Within r2SCAN, GeHfO8Sn2 in #35 is found to have a unit cell volume (24 atoms) of 276.0 Å³.
Within PBEsol, PbH4O2Br2 in C2/m is found to have a unit cell volume of 369.8 Å³, a number of atoms in the cell of 18 and a volume per atom of 20.55 Å³.
Within PET-OMat-S (machine-learned potential), CsFeH6MgRb in #156 is found to have a cell volume (10 atoms) of 163.1 Å³ and a volume per atom of 16.31 Å³.
intermetallic TiNbCu2 in #10 was studied in PBEsol, where its cell volume V (Z = 2) equals 112.2 Å³.
Hg6SeTe5 in #25 was studied in r2SCAN, where its unit cell volume (Z = 1) equals 413.6 Å³.
Within PBEsol, B3KS5 in #1 is found to have a cell volume (9 atoms) of 183.4 Å³.
Within r2SCAN+rVV10, Be8S3Se7Zn2 in #1 is found to have a unit cell volume of 343.0 Å³ and a number of formula units Z of 1.
Within r2SCAN+SOC, ScTaB4 (scandium tantalum boride) in #191 is found to have a unit-cell volume of 56.59 Å³ and a number of atoms in the cell of 6.
Within r2SCAN+rVV10, Nb2Ni3P4 (niobium nickel phosphide) in #166 is found to have a volume of the unit cell (hexagonal axes, 54 atoms) of 769.5 Å³.
Within r2SCAN+rVV10, 1T-NbSe2 in P-3m1 is found to have a unit cell volume of 66.09 Å³, a number of formula units Z of 1 and a volume per atom of 22.03 Å³.
Within r2SCAN, W2MoAu2Si5 (tungsten molybdenum gold silicide) in #59 is found to have a cell volume V (40 atoms) of 580.4 Å³.
GeLi2O4Sr in #121 was studied in HSE06, where its unit cell volume (16 atoms) equals 187.8 Å³.
In2Ga3Al3As8 (indium gallium aluminum arsenide) in #156 was studied in GFN1-xTB (tight binding), where its unit cell volume equals 374.9 Å³ and its number of formula units Z equals 1.
Within r2SCAN, Cu in #191 is found to have a cell volume (3 atoms) of 34.92 Å³.
Within LDA, BaSrPb2O6 (barium strontium lead oxide) in #65 is found to have a unit cell volume of 302.8 Å³ and a number of formula units Z of 2.
intermetallic VMn3Ir12 in #123 was studied in r2SCAN, where its unit cell volume equals 222.6 Å³, its number of atoms in the cell equals 16 and its volume per atom equals 13.91 Å³.
Within r2SCAN, ZrMoC2 (zirconium molybdenum carbide) in #160 is found to have a volume of the unit cell (hexagonal axes) of 346.6 Å³ and a number of formula units Z of 6.
In2Al6As7Sb in P3m1 was studied in GFN1-xTB (tight binding), where its volume of the conventional unit cell equals 373.2 Å³ and its number of atoms in the cell equals 16.
Sr2Zr7O16 in R-3 was studied in rigid-ion Morse (force field), where its cell volume (hexagonal axes, Z = 3) equals 980.1 Å³ and its volume per atom equals 13.07 Å³.
Within r2SCAN+rVV10, NbS3-HP is found to have a unit cell volume of 452.6 Å³ and a number of atoms in the cell of 24.
Within r2SCAN+rVV10, F8GeIr in #7 is found to have a unit cell volume of 956.0 Å³ and a number of formula units Z of 8.
Within SevenNet-0 (machine-learned potential), intermetallic FeCoGa2 in #26 is found to have a unit-cell volume (8 atoms) of 101.2 Å³.
Within r2SCAN+rVV10, Mg2Sn3O8 (magnesium tin oxide) in #186 is found to have a cell volume of 311.7 Å³ and a number of formula units Z of 2.
Within r2SCAN, CoGe (cobalt germanide) in #221 is found to have a conventional cell volume (2 atoms) of 24.30 Å³.